Computed values

With RPBE, we obtain for Cd3HgS2Se2 in P3m1 a cell volume V of 230.3 Å³ and a number of formula units Z of 1.